We ran r2SCAN on FeCoAl2 (P4/mmm) and found that its largest spin moment within a sphere is 2.10 μB.
We ran r2SCAN on a neutral In vacancy in Sr2Pt2In (C2/c) (In-rich) and found that its unrelaxed formation energy is 2.44 eV and its change of net moment is 0.0 μB.
We ran HSE12s on the (110) facet of TaMoN (P4/nmm, #129) (8.7 Å slab) and found that its density of states within about 0.2 eV of the Fermi level is 0.345 states/eV per atom.
When a-Ti28.5Bi5.8O65.7 is calculated with r2SCAN+rVV10 (remark: a learned potential made the glass; this method failed its lab check; its conductivities tend to be low), the Allen-Feldman thermal conductivity (100 K) is 0.455 W/(m K), the Allen-Feldman thermal conductivity (150 K) is 0.677 W/(m K), the Allen-Feldman thermal conductivity (200 K) is 0.839 W/(m K), the Allen-Feldman thermal conductivity (250 K) is 0.954 W/(m K), the Allen-Feldman thermal conductivity (400 K) is 1.14 W/(m K) and the Allen-Feldman thermal conductivity (500 K) is 1.20 W/(m K).